First-principles data

Within r²SCAN + SOC, ScCoSn [P-62m] is found to have a Sc orbital moment for magnetization along the c axis of -0.001 μ_B.
Within r²SCAN + SOC, Ta2V3Co [R-3m] is found to have a Ta orbital moment for magnetization along the c axis of -0.010 μ_B, a V orbital moment for magnetization along the c axis of -0.007 μ_B, a Co orbital moment for magnetization along the c axis of 0.112 μ_B and a μ_orb of V (spins ∥ a) of -0.003 μ_B.
Within r²SCAN + SOC, Ni4Pt4Cu [I4/mmm] is found to have a Cu orbital moment for magnetization along the c axis of -0.005 μ_B and a μ_orb of Pt (spins ∥ a) of 0.092 μ_B.
V4Co5 [I4/mmm] was studied in r²SCAN + SOC, where its μ_orb of V (spins ∥ a) equals -0.005 μ_B.